First-principles data

Q: What does DFT (r2SCAN) give for Cd$_{8}$Au$_{5}$ (I$\bar{4}$3m)?
A: The N(E$_{F}$) including spin-orbit coupling is 0.14 per eV per atom.